Crystal  Symmetry  Functional  Remark  Net magnetic moment [μB/formula unit]
Cu₂MnGeSe₃Te  Cm  HSEsol  another spin order may be lower  5.00
ScPt₄Si  P4/mmm  GGA-PBEsol  -  0.00
Rb₂PtZn  P3̄m1  r2SCAN+rVV10  -  0.00
Ba₂CoN₂  I4/mmm  r²SCAN  other calculations of this phase find no net moment  2.97
D019 Fe3Ge  P63/mmc  MS-PBEl  -  6.61
Bi₃GeSe₆  R3  rev-vdW-DF2  -  0.00
Mg₃In₂Si₃O₁₂  Ia3̄d  HSE06  -  0.00
Cu3Au-type MnZn₃  -  TPSS  not the ground state  2.61
Al₂S₃  R3m  HSE06+D3  -  0.00
BiCo₂GaO₅  P1̄  r2SCAN+U+rVV10  -  0.00
La₇AuBr₁₂  P1̄  r2SCAN+rVV10  -  0.00
NiCu  P-6m2  r²SCAN  -  0.00